DFT results

At the PET-OMat-S (machine-learned potential) level, AuAg₂Ca₃PSb₂ in Pm shows a cell volume V of 210.8 Å³ and a number of atoms in the cell of 9. At the HSEsol level, Be₂CuNaAs₂ in P4/nmm shows a cell volume (Z = 2) of 184.4 Å³.